{"compound": "cubic LaRh₄Sb₁₂", "space_group": "Im-3", "method": "DFT (r2SCAN)", "unit cell volume [Å³]": 828.6, "number of atoms in the cell": 34}
{"compound": "tetragonal Zr₂CrAg", "space_group": "P4/n", "method": "DFT (r2SCAN)", "unit cell volume (Z = 20) [Å³]": 1566, "volume per atom [Å³]": 19.58}
{"compound": "tetragonal SrGeN₂", "space_group": "P4/nmm", "method": "PET-MAD-S 1.6 (machine-learned potential)", "unit cell volume [Å³]": 111.1, "number of atoms in the cell": 8}
{"compound": "orthorhombic TaNb₂N₃", "space_group": "Immm", "method": "DFT (r2SCAN)", "unit cell volume (12 atoms) [Å³]": 129.1}
{"compound": "Ti3AlN2", "space_group": "P63/mmc", "method": "DFT-PBEsol", "unit cell volume [Å³]": 140.0, "number of atoms in the cell": 12}
{"compound": "chalcopyrite cadmium silicon arsenide", "space_group": "I-42d", "method": "DFT-PBEsol", "unit cell volume (16 atoms) [Å³]": 379.2}
{"compound": "Hg2GeSiP4", "space_group": "I-4", "method": "DFT-PBEsol", "unit cell volume [Å³]": 346.4, "number of atoms in the cell": 16}
{"compound": "rhombohedral Pt₆Al₅In₃Si", "space_group": "R3", "method": "DFT (r2SCAN)", "unit cell volume (hexagonal axes, 45 atoms) [Å³]": 773.7, "volume per atom [Å³]": 17.19}